Computed values

## Ba8Sr2Mg2Ga2OsTa2W3O30 in Immm
r2SCAN+U results
electronic permittivity: 6.43
lowest optical vibration: 62 cm⁻¹
highest vibration at Γ, with the longitudinal shift: 821 cm⁻¹
largest principal Born charge of W: 17.24 e
largest principal refractive index: 3.00

## K2U3O8(TeO3)2 in P-1
hybrid DFT (HSE06) results
electronic permittivity: 3.41
refractive index: 1.85
birefringence: 0.250
reflectance below the gap: 0.088
electronic polarisability: 38.1 Å³ per formula unit

## BiLa2O5 in C2, monoclinic
DFT (r2SCAN) results
electronic permittivity: 4.77
ionic permittivity: 16.0
refractive index: 2.18
birefringence: 0.057
reflectance below the gap: 0.138
electronic polarisability: 18.0 Å³ per formula unit

## AlLaN2 in P21/c, monoclinic
hybrid DFT (HSE06) results
electronic permittivity: 5.79
lowest optical vibration at Γ: 64 cm⁻¹
highest vibration at Γ, with the longitudinal shift: 858 cm⁻¹

## FeNd3O6 in Cmc21, orthorhombic
hybrid DFT (HSE06) results
electronic permittivity: 4.02
refractive index: 2.01
birefringence: 0.040
reflectance below the gap: 0.112
electronic polarisability: 18.0 Å³ per formula unit

## CsGdMo2O8 in P2/c
hybrid DFT (HSE06) results
electronic permittivity: 3.32
refractive index: 1.82
birefringence: 0.055
reflectance below the gap: 0.085
electronic polarisability: 20.6 Å³ per formula unit

## K3Ge(OH)S3·H2O in P-1, triclinic
DFT (r2SCAN) results
electronic permittivity: 3.07
ionic permittivity: 5.32
refractive index: 1.75
birefringence: 0.115
reflectance below the gap: 0.075
electronic polarisability: 22.6 Å³ per formula unit

## Sr2LaWO6 in C2/m
hybrid DFT (HSE06) results
electronic permittivity: 4.29
refractive index: 2.07
birefringence: 0.068
reflectance below the gap: 0.122
electronic polarisability: 18.8 Å³ per formula unit